Ac2 O4 Si1 Te1 [#57] | r2SCAN+rVV10 | volume of the conventional unit cell (Z = 4): 578.2 Å³
phosphorus(III) oxide [#11] | r2SCAN+rVV10 | unit-cell volume: 296.4 Å³ | number of atoms in the cell: 20
In1 N2 Sc1 [#166] | r2SCAN+D3(BJ) | unit cell volume (hexagonal axes, 12 atoms): 142.4 Å³
BaHf2N3 [P-3m1] | r2SCAN | volume of the unit cell: 85.32 Å³ | number of formula units Z: 1
MnP-type platinum monogermanide [#62] | PET-OMat-S (machine-learned potential) | unit-cell volume: 134.7 Å³ | number of formula units Z: 4
orthorhombic strontium digermanide | r2SCAN | volume of the unit cell: 650.2 Å³ | number of formula units Z: 8 | volume per atom: 27.09 Å³
Ta6NbPt [Amm2] | r2SCAN | unit cell volume (Z = 2): 279.7 Å³
Ge1 Ti1 Y1 [#129] | PBE | unit cell volume (6 atoms): 126.8 Å³ | volume per atom: 21.13 Å³